Computed values

With MACE-MPA-0 (machine-learned potential), we obtain for MgTi2Ga in I-4m2 (remark: without LO-TO splitting) an ω_max(Γ) of 311 cm-1. Calculations on La4Ti3O12 in R-3 (at 600 K) with r2SCAN meta-GGA yield a κ_ph ∥ a of 1.9 W/m-K, a b-direction phonon thermal conductivity k_ph of 1.9 W/m-K and a c-axis lattice thermal conductivity of 1.8 W/m-K. With r2SCAN+rVV10, we obtain for zinc tungsten gallium oxide glass (Zn0.77W0.14Ga0.09O1.325) (remark: a learned potential made the glass) a harmonic c_V at 100 K of 0.212 J g⁻¹ K⁻¹, a harmonic c_V at 150 K of 0.295 J g⁻¹ K⁻¹, a harmonic c_V at 200 K of 0.358 J g⁻¹ K⁻¹, a harmonic c_V at 250 K of 0.404 J g⁻¹ K⁻¹, a harmonic c_V at 300 K of 0.437 J g⁻¹ K⁻¹ and a harmonic c_V at 400 K of 0.481 J g⁻¹ K⁻¹. With r2SCAN+rVV10, we obtain for rock-salt RbI in Fm-3m a ΔH_f of -1.71 eV atom⁻¹. When it is measured, the formation enthalpy is -80.6 kcal/mol (single crystal, 298 K). Calculations on Zr3RhCu2Al3 in P-62m with MACE-MPA-0 (machine-learned potential) yield a cell volume per atom of 17.2 Å³/atom. Calculations on ZrMnFe in Cmcm (double counting: fixed, kelvin: 600) with PBEsol+DMFT at 600 K with a fixed double counting yield a smaller of the magnetic-ion shares of the valence and conduction band edge states in DMFT, taken as 0 when no gap exists or a wide band sets it of 0.00 %. Calculations on YSc4 in I4/mmm with r2SCAN meta-GGA yield a lowest zone-center optical phonon frequency (negative if imaginary) of 72.52 cm-1. With HSE06 hybrid DFT, we obtain for LaY2Ag3F12 in P-6 a calculated E_g (direct) of 4.75 eV and a calculated band gap in the presence of spin-orbit coupling of 4.56 eV.